Within PBEsol, orthorhombic NbCu₂ in Immm is found to have a unit-cell volume of 81.11 Å³ and a number of formula units Z of 2.

Within r2SCAN+rVV10, rhombohedral KCuPtCl₆ in R3 is found to have a unit-cell volume (hexagonal axes) of 625.3 Å³ and a number of formula units Z of 3.